Simulation summary

With r2SCAN+U, we obtain for CK3MnO7P (space group P21/m, No. 11) a total magnetic moment per atom of 0.00 μ_B/atom. With r2SCAN, we obtain for AsLiSr (space group P63/mmc, No. 194) a total magnetic moment per atom of 0.00 μ_B/atom.